DFT results

According to r²SCAN with spin–orbit coupling, holes in rhombohedral AlB6BiO18Sr6 (R-3) has a highest power factor over relaxation time (300 K) of 9.2 ×10¹⁰ W/(m K² s), a highest power factor over relaxation time (600 K) of 9.0 ×10¹⁰ W/(m K² s) and a highest power factor over relaxation time (900 K) of 7.3 ×10¹⁰ W/(m K² s).

According to HSE06 with spin–orbit coupling, holes in hexagonal cadmium(II) selenide (P63mc) has a highest power factor over relaxation time (300 K) of 5.9 ×10¹⁰ W/(m K² s) and a highest power factor over relaxation time (600 K) of 13 ×10¹⁰ W/(m K² s).

According to HSE06 with spin–orbit coupling, electrons in the conduction band of monoclinic Se5Sn (C2/m) has a highest power factor over relaxation time (with a coefficient of at least 100 microvolt per K, 300 K) of 5.6 ×10¹⁰ W/(m K² s).

According to r²SCAN with spin–orbit coupling, holes in cubic CLuRh3 (Pm-3m) (remark: The undoped crystal's own electrons and holes change the coefficient by 10 μV/K or more up to 10²⁰ per cm³ at 300 K, up to 10²¹ at 600 K and up to 10²¹ at 900 K, and the second set's often at heavier doping and lower temperature too. Those values, of which some even have their sign reversed, hang on the overlap, and on giving electrons and holes the same relaxation time. r2SCAN can close a real gap. HSE06 gives these bands no gap) has a highest power factor over relaxation time (300 K) of 17 ×10¹⁰ W/(m K² s), a highest power factor over relaxation time (600 K) of 29 ×10¹⁰ W/(m K² s) and a highest power factor over relaxation time (900 K) of 32 ×10¹⁰ W/(m K² s).

According to r²SCAN with spin–orbit coupling, holes in orthorhombic zirconium pentatelluride (Cmcm) (remark: The undoped crystal's own electrons and holes change the coefficient by 10 μV/K or more up to 10¹⁹ per cm³ at 300 K, up to 10²⁰ at 600 K and up to 10²⁰ at 900 K, and the second set's often at heavier doping and lower temperature too. Those values, of which some even have their sign reversed, hang on the gap, and on giving electrons and holes the same relaxation time. r2SCAN usually makes a gap too narrow. HSE06 gives these bands a gap of 0.07 eV) has a highest power factor over relaxation time (300 K) of 13 ×10¹⁰ W/(m K² s), a highest power factor over relaxation time (600 K) of 35 ×10¹⁰ W/(m K² s) and a highest power factor over relaxation time (900 K) of 49 ×10¹⁰ W/(m K² s).

At the HSE06 with spin–orbit coupling level, holes in tetragonal GeIn2Te4 (I-4) shows a highest power factor over relaxation time (300 K) of 18 ×10¹⁰ W/(m K² s), a highest power factor over relaxation time (600 K) of 37 ×10¹⁰ W/(m K² s) and a highest power factor over relaxation time (900 K) of 47 ×10¹⁰ W/(m K² s).

According to r²SCAN with spin–orbit coupling, electrons in the conduction band of monoclinic GaIn3N4 (Cm) (remark: The undoped crystal's own electrons and holes change the coefficient by 10 μV/K or more up to 10¹⁸ per cm³ at 600 K and up to 10¹⁸ at 900 K, and the second set's often at heavier doping and lower temperature too. Those values hang on the gap, and on giving electrons and holes the same relaxation time. r2SCAN usually makes a gap too narrow. HSE06 gives these bands a gap of 1.02 eV) has a highest power factor over relaxation time (300 K) of 0.83 ×10¹⁰ W/(m K² s), a highest power factor over relaxation time (600 K) of 2.4 ×10¹⁰ W/(m K² s) and a highest power factor over relaxation time (900 K) of 4.6 ×10¹⁰ W/(m K² s).

According to r²SCAN with spin–orbit coupling, electrons in the conduction band of triclinic palladium hexafluoroantimonate (P-1) (remark: The undoped crystal's own electrons and holes change the coefficient by 10 μV/K or more up to 10¹⁸ per cm³ at 600 K and up to 10¹⁹ at 900 K, and the second set's often at heavier doping and lower temperature too. Those values hang on the gap, and on giving electrons and holes the same relaxation time. r2SCAN usually makes a gap too narrow. HSE06 gives these bands a gap of 2.87 eV; The electrons are so heavy that they may hop rather than move in bands, which the calculation assumes) has a highest power factor over relaxation time (300 K) of 10 ×10¹⁰ W/(m K² s), a highest power factor over relaxation time (600 K) of 12 ×10¹⁰ W/(m K² s) and a highest power factor over relaxation time (900 K) of 10 ×10¹⁰ W/(m K² s).